Computed values

r²SCAN gives Au₆GaGe in P1̄ an absorptive part of the interband relative permittivity at 3 eV of 12 and an absorptive part of the interband relative permittivity at 5 eV of 5.6.
r²SCAN predicts that Li₃Ca₂PN₄ in P2₁ has a formation energy from the elements of -1.06 eV/atom.
r²SCAN predicts that 3R-CuInO₂ has an O rms displacement ⟨u²⟩^(1/2) per Cartesian component at 0 K of 5.3 pm, an O rms displacement ⟨u²⟩^(1/2) per Cartesian component at room temperature of 8.5 pm, a Cu rms displacement ⟨u²⟩^(1/2) per Cartesian component at 0 K of 5.0 pm, a Cu rms displacement ⟨u²⟩^(1/2) per Cartesian component at room temperature of 11.7 pm, an In rms displacement ⟨u²⟩^(1/2) per Cartesian component at 0 K of 3.4 pm and an In rms displacement ⟨u²⟩^(1/2) per Cartesian component at room temperature of 8.0 pm.
r²SCAN+U predicts that AlCrW₂O₈ in P2/c has a F_vib including zero-point energy at 50 K of 77 meV atom⁻¹, a F_vib including zero-point energy at 100 K of 77 meV atom⁻¹, a F_vib including zero-point energy at 200 K of 70 meV atom⁻¹, a F_vib including zero-point energy at 298 K of 58 meV atom⁻¹, a F_vib including zero-point energy at 600 K of -15 meV atom⁻¹ and a F_vib including zero-point energy at 1000 K of -165 meV atom⁻¹.
HISS+SOC predicts that a (112̄0)-oriented LiLuTe₂ surface in R3̄m (18.9 Å film) has a calculated min. direct gap of 1.847 eV.
r²SCAN gives amorphous Hf52Al33Si15 oxide (remark: a learned potential made the glass) a dielectric constant κ (static) of 13.211.
r²SCAN gives HgSc(CO₃)₂ in P1̄ a hole mass 9° off the a-axis of 1.9 m_0, a hole effective mass mh* at 8° from [010] of 4.9 m_0 and a mh* (9° from c*) of 24 m_0.
r²SCAN gives KLi3GeO4 in P-1 a highest polar LO phonon frequency of 809 1/cm.
HSE06 + spin-orbit coupling predicts that the interface of In₀.₅₆₂₅Al₀.₄₃₇₅As₀.₆₈₇₅Sb₀.₃₁₂₅ with GaSb (substrate: GaSb(001)) has a conduction-band offset (GaSb minus In₀.₅₆₂₅Al₀.₄₃₇₅As₀.₆₈₇₅Sb₀.₃₁₂₅) of 0.250 eV, a valence-band offset (In₀.₅₆₂₅Al₀.₄₃₇₅As₀.₆₈₇₅Sb₀.₃₁₂₅ minus GaSb) of -0.506 eV, a calculated energy gap of In₀.₅₆₂₅Al₀.₄₃₇₅As₀.₆₈₇₅Sb₀.₃₁₂₅ of 0.846 eV and a calculated energy gap of GaSb of 0.589 eV.
PET-OMat-S (machine-learned potential) gives ScNiAs in F4̄3m a formation energy from the elements of -0.97 eV/atom.
r²SCAN and PBEsol+U gives Cu2FeSiSe4 in I-42m a highest longitudinal piezoelectric constant e of 0.04 C/m2, a maximum longitudinal piezoelectric coefficient d33* of 0.6 pC/N, a max. piezo charge constant d (shear mode) of 2.5 pC/N, a magnitude of dh of 0.0 pC/N, a longitudinal piezoelectric g constant maximised over direction of 5.6 mV m/N and a maximum thickness-mode electromechanical coupling coefficient k_t² of 0.0 %.
r²SCAN+rVV10 gives La₂ZrSe₅ in Pnma a La-projected mean phonon frequency of 106 1/cm, a Zr-projected mean phonon frequency of 161 1/cm and a Se-projected mean phonon frequency of 142 1/cm.
r²SCAN gives La₈Au₂Ga in C2/m an elastic tensor component C44 of 22.8 GPa, an elastic tensor component C55 of 11.6 GPa, an elastic tensor component C66 of 20.0 GPa, an elastic tensor component C15 of -0.8 GPa, an elastic tensor component C25 of -4.6 GPa and an elastic tensor component C35 of 0.5 GPa.
HSE06 predicts that AgTlTe in Pnma (-0.8% biaxial strain in the (001) plane) has a calculated bandgap energy of 1.15 eV.
PBEsol gives Sr₂ReC₂ in Pnma a magnetic moment per atom of 0.00 Bohr magnetons per atom.
r²SCAN+rVV10 gives Rb₂KLuI₆ in Fm3̄m a max. NQR freq. (I) of 62.2 MHz.
r²SCAN+rVV10 gives Ba₈BiAs₃I₄ in R3̄m a formation energy from the elements of -1.70 eV/atom.
r²SCAN with HSE06 band edges predicts that N substituting for S in ordered MgSe₀.₂S₀.₈ in I4/mmm (site 4e at 0 0 0.3) has a zero-phonon line for electron capture in charge state 0 of 2.82 eV, a dFC (electron capture, initial charge state 0) of 1.13 eV, a mean phonon energy of the q → q − 1 electron-capture transition with q = 0 of 34 meV, a lower limit of the Huang-Rhys parameter for electron capture at q = 0 of 33.1, a classical electron capture barrier for charge state 0 of 0.64 eV and a peak emission energy Eem for electron capture at charge 0 (if radiative) of 1.70 eV.
r²SCAN+rVV10 gives Au₂(SO₃)Se₃ in Pmma a formation energy from the elements of -0.42 eV/atom.
r²SCAN gives PdRuO₄ in P2₁/c a convex hull distance ΔE_hull of 0.0 meV atom⁻¹, a cohesive energy of 4.48 eV/atom and a crystallographic density Dx of 7.09 g/cc.
r²SCAN+U gives CrSbO₅ in C2/c an average second-order on-site IFC of Cr atoms of 736 N/m, an average second-order on-site IFC of Sb atoms of 516 N/m and an average second-order on-site IFC of O atoms of 251 N/m.
r²SCAN predicts that MgRhTe in F4̄3m has a per-atom electron population of the occupied Rh(4d) states of 8.7, a barycentre of the filled part of the Rh 4d band referenced to the Fermi energy of -2.15 eV, a per-atom electron population of the occupied Te(5s) states of 1.8, a barycentre of the filled part of the Te 5s band referenced to the Fermi energy of -12.37 eV, a per-atom electron population of the occupied Te(5p) states of 4.5 and a barycentre of the filled part of the Te 5p band referenced to the Fermi energy of -4.31 eV.
HSE06 predicts that LiBeN in P2₁/c has a calculated minimum direct band gap of 4.17 eV.
r²SCAN+rVV10 gives WO₂F₂ in Cc an average QTAIM atomic volume of W of 8.7 Å3, an average QTAIM atomic volume of O of 13.5 Å3 and an average QTAIM atomic volume of F of 13.2 Å3.